{"compound": "Ir2CuZn4", "space_group": "Cmmm", "method": "SevenNet-l3i5 (machine-learned potential)", "unit cell volume (14 atoms) [Å³]": 211.3}
{"compound": "Mg₂Al₂Se₅", "space_group": "P-3m1", "method": "rev-vdW-DF2", "volume of the unit cell (9 atoms) [Å³]": 210.7}